Computed values

formula, symmetry, system, theory, remark, result
SrCaCo(PO4)2, P-1, "(01-1) surface, ending in 2 O over O", r2SCAN+U, -, moment within spheres of topmost atoms (Co) 2.53 μB
monoclinic NiCo2Se4, "C2/m, no. 12", "(20-1)-oriented surface, Se-terminated, with Co beneath", r²SCAN, -, moment within spheres of topmost atoms (Ni) 0.90 μB
alpha-AgF2, Pbca, "(100) surface, ending in half a plane of Ag over F", r²SCAN, -, moment within spheres of topmost atoms (Ag) 0.52 μB
Co2VSi, Fm-3m, "(110) surface, ending in Co2VSi over Co2VSi", r²SCAN, -, moment within spheres of topmost atoms (Co) 0.40 μB; moment within spheres of topmost atoms (V) 1.32 μB
C22H24CuN4O4, P-1, "(010) surface, ending in H (out of C2H) over CH2, 2 C (out of C2H) and H", r2SCAN+rVV10, -, moment within spheres of topmost atoms (Cu) 0.65 μB
Ti3Si, "P42/n, no. 86", "(001)-oriented surface, terminated by Si (out of TiSi), with Ti (out of TiSi) and Ti beneath", r²SCAN, -, moment within spheres of topmost atoms (Ti) 0.47 μB
EuSn, "Cmcm, no. 63", "(010)-oriented surface, Eu-terminated, with Sn beneath", r²SCAN, -, moment within spheres of topmost atoms (Eu) 6.94 μB
tetragonal copper manganese arsenide, -, "(001)-oriented surface, Mn-terminated, with As beneath", r²SCAN, -, moment within spheres of topmost atoms (Mn) 4.20 μB
FePd3Pt4, I4/mmm, "(114) surface, ending in FePd3Pt4 over FePd3Pt4", r²SCAN, -, moment within spheres of topmost atoms (Pt) 0.30 μB; moment within spheres of topmost atoms (Pd) 0.25 μB; moment within spheres of topmost atoms (Fe) 3.59 μB
NiP4O11 (nickel ultraphosphate), "P21/c, no. 14", "(010)-oriented surface, O-terminated, with O and O beneath", r2SCAN+U, -, moment within spheres of topmost atoms (Ni) 1.71 μB
Pr2Tl, "Pmmn, no. 59", "(001)-oriented surface, Tl-terminated, with Pr beneath", r²SCAN, 4f moments left out, moment within spheres of topmost atoms (Pr) 0.06 μB
YAg2CuF8, "P-1, no. 2", "(110)-oriented surface, F-terminated, with F and 2 F beneath", r²SCAN, -, moment within spheres of topmost atoms (Ag) 0.37 μB; moment within spheres of topmost atoms (Cu) 0.73 μB
Pd (palladium), -, "(110)-oriented surface, terminated by a half layer of Pd, with Pd beneath", r²SCAN, -, moment within spheres of topmost atoms (Pd) 0.41 μB
Mn5GaSe8, "F-43m, no. 216", "(110)-oriented surface, terminated by MnSe (out of MnSe2), with Se (out of MnSe2) and Mn3GaSe4 beneath", r²SCAN, -, moment within spheres of topmost atoms (Mn) 3.60 μB
FePd3, "I4/mmm, no. 139", "(101)-oriented surface, terminated by a half layer of Fe, with Pd beneath", r²SCAN, -, moment within spheres of topmost atoms (Fe) 3.49 μB; moment within spheres of topmost atoms (Pd) 0.33 μB
CoGa4, Im-3m, "(100) surface, ending in half a plane of Ga over Co", r²SCAN, -, moment within spheres of topmost atoms (Co) 0.51 μB
C8H10Cl2MnN4O2, "C2/c, no. 15", "(100)-oriented surface, H-terminated, with C beneath", r2SCAN+rVV10, -, moment within spheres of topmost atoms (Mn) 4.23 μB
V4Zn5, I4/mmm, "(100) surface, ending in 2 Zn over V", r²SCAN, -, moment within spheres of topmost atoms (V) 1.24 μB
LaMnSbO, "P4/nmm, no. 129", "(101)-oriented surface, Sb-terminated, with MnO beneath", r²SCAN, -, moment within spheres of topmost atoms (Mn) 4.14 μB
MgFeCrO4, "Imma, no. 74", "(110)-oriented surface, terminated by a half layer of Mg, with 2 O beneath", r2SCAN+U, -, moment within spheres of topmost atoms (Fe) 3.83 μB; moment within spheres of topmost atoms (Cr) 2.35 μB
CrWO4, Cmmm, "(111) surface, ending in 2 O over CrW", r2SCAN+U, -, moment within spheres of topmost atoms (Cr) 2.42 μB; moment within spheres of topmost atoms (W) 0.38 μB
Nb4FeP, "P4/mcc, no. 124", "(001)-oriented surface, terminated by a half layer of FeP, with 4 Nb beneath", r²SCAN, -, moment within spheres of topmost atoms (Fe) 2.78 μB
Sr3PdIrO6, "C2/c, no. 15", "(010)-oriented surface, Sr2O2-terminated, with Sr beneath", r²SCAN, -, moment within spheres of topmost atoms (Ir) 0.41 μB
CrVO4-type titanium(III) phosphate, "Cmcm, no. 63", "(110)-oriented surface, P-terminated, with O beneath", r2SCAN+U, -, moment within spheres of topmost atoms (Ti) 0.00 μB
Ruddlesden–Popper Sr2FeO3F, -, "(001)-oriented surface, F-terminated, with Sr beneath", r2SCAN+U, -, moment within spheres of topmost atoms (Fe) 3.80 μB
Ho2Cu(SO4)2(TeO3)2, "P-1, no. 2", "(010)-oriented surface, O-terminated, with O and Te beneath", r²SCAN, 4f moments left out, moment within spheres of topmost atoms (Cu) 0.69 μB
CuCr2Se4, "Fd-3m, no. 227", "(111)-oriented surface, terminated by a half layer of Cr, with Cu beneath", r²SCAN, -, moment within spheres of topmost atoms (Cr) 3.25 μB
CoMn4O8, "C2/m, no. 12", "(001)-oriented surface, terminated by a half layer of Mn, with 4 O beneath", r²SCAN, -, moment within spheres of topmost atoms (Mn) 3.89 μB
Zr5CoSb3, "P63/mcm, no. 193", "(10-10)-oriented surface, Sb-terminated, with Zr beneath", r²SCAN, -, moment within spheres of topmost atoms (Co) 0.91 μB
L12 UIn3, -, "(111)-oriented surface, UIn3-terminated, with UIn3 beneath", r²SCAN, -, moment within spheres of topmost atoms (U) 2.71 μB
Ba2V3O9, P21, "(001) surface, ending in O over BaO", r²SCAN, -, moment within spheres of topmost atoms (V) 0.00 μB
PuSn2, "I41/amd, no. 141", "(001)-oriented surface, Sn-terminated, with Pu beneath", r²SCAN, -, moment within spheres of topmost atoms (Pu) 5.24 μB